Within r2SCAN, Zr2ZnP (P21/m) is found to have a mean imaginary dielectric constant ε₂ due to interband transitions at wavelengths of 800 to 2500 nm of 25.
Within r2SCAN, Ca<sub>3</sub>Pt<sub>8</sub>As (#160) is found to have a mean imaginary dielectric constant ε₂ due to interband transitions at wavelengths of 800 to 2500 nm of 45.
HfTi<sub>2</sub>AlN (#123) was studied in r2SCAN, where its mean imaginary dielectric constant ε₂ due to interband transitions at wavelengths of 800 to 2500 nm equals 30.
YIr<sub>4</sub>Ge<sub>6</sub> (#121) was studied in r2SCAN, where its mean imaginary dielectric constant ε₂ due to interband transitions at wavelengths of 800 to 2500 nm equals 11.
Within r2SCAN, Au<sub>4</sub>Zn (#87) is found to have a mean imaginary dielectric constant ε₂ due to interband transitions at wavelengths of 800 to 2500 nm of 15.
Ti<sub>3</sub>FeCo<sub>2</sub> (#123) was studied in r2SCAN, where its mean imaginary dielectric constant ε₂ due to interband transitions at wavelengths of 800 to 2500 nm equals 17.
Within r2SCAN, Y<sub>3</sub>MoB<sub>7</sub> (#63) is found to have a mean imaginary dielectric constant ε₂ due to interband transitions at wavelengths of 800 to 2500 nm of 23.
Within r2SCAN, Sr<sub>3</sub>Ag<sub>2</sub>Au<sub>9</sub> (#71) is found to have a mean imaginary dielectric constant ε₂ due to interband transitions at wavelengths of 800 to 2500 nm of 40.